Computed values

Crystal, Space group, Method, Result
CaCuGa2Al, I-4m2, r2SCAN, interband imaginary permittivity ε″ at 0.5 eV 21; interband imaginary permittivity ε″ at 0.75 eV 23; interband imaginary permittivity ε″ at 1 eV 19; interband imaginary permittivity ε″ at 1.25 eV 12; interband imaginary permittivity ε″ at 1.5 eV 10; interband imaginary permittivity ε″ at 2 eV 20
Zr2PI2, P-3m1, r²SCAN+rVV10, interband imaginary permittivity ε″ at 0.5 eV 5.1; interband imaginary permittivity ε″ at 0.75 eV 8.0; interband imaginary permittivity ε″ at 1 eV 6.7; interband imaginary permittivity ε″ at 1.25 eV 5.2; interband imaginary permittivity ε″ at 1.5 eV 4.7; interband imaginary permittivity ε″ at 2 eV 4.2
Mg5Ga4Ge, P4/mmm, r2SCAN, interband imaginary permittivity ε″ at 0.5 eV 57; interband imaginary permittivity ε″ at 0.75 eV 19; interband imaginary permittivity ε″ at 1 eV 48; interband imaginary permittivity ε″ at 1.25 eV 17; interband imaginary permittivity ε″ at 1.5 eV 8.6; interband imaginary permittivity ε″ at 2 eV 4.5
SeBr2Cl3F6, C2/m, r²SCAN+rVV10, interband imaginary permittivity ε″ at 3 eV 2.1; interband imaginary permittivity ε″ at 5 eV 0.52
InIr4Se8, F-43m, r2SCAN, interband imaginary permittivity ε″ at 3 eV 10; interband imaginary permittivity ε″ at 5 eV 9.2
CsRbPo4, P4/mmm, r²SCAN+rVV10, interband imaginary permittivity ε″ at 3 eV 0.17; interband imaginary permittivity ε″ at 5 eV 3.4
La5Ni2Ga, I4/mcm, r2SCAN, interband imaginary permittivity ε″ at 0.5 eV 103; interband imaginary permittivity ε″ at 0.75 eV 74; interband imaginary permittivity ε″ at 1 eV 54; interband imaginary permittivity ε″ at 1.25 eV 38; interband imaginary permittivity ε″ at 1.5 eV 32; interband imaginary permittivity ε″ at 2 eV 21
Ti2Pt4Cu3, C2/m, r2SCAN, interband imaginary permittivity ε″ at 3 eV 23; interband imaginary permittivity ε″ at 5 eV 6.8
Sc2RuPdGa4, Amm2, r2SCAN, interband imaginary permittivity ε″ at 0.5 eV 96; interband imaginary permittivity ε″ at 0.75 eV 39; interband imaginary permittivity ε″ at 1 eV 27; interband imaginary permittivity ε″ at 1.25 eV 24; interband imaginary permittivity ε″ at 1.5 eV 21; interband imaginary permittivity ε″ at 2 eV 15
SrYGa3, Cmcm, r2SCAN, interband imaginary permittivity ε″ at 0.5 eV 27; interband imaginary permittivity ε″ at 0.75 eV 26; interband imaginary permittivity ε″ at 1 eV 25; interband imaginary permittivity ε″ at 1.25 eV 22; interband imaginary permittivity ε″ at 1.5 eV 20; interband imaginary permittivity ε″ at 2 eV 15
La3Ir2In3, P-62m, r2SCAN, interband imaginary permittivity ε″ at 3 eV 15; interband imaginary permittivity ε″ at 5 eV 7.8
La2RhIrGa4, Amm2, r2SCAN, interband imaginary permittivity ε″ at 3 eV 14; interband imaginary permittivity ε″ at 5 eV 8.0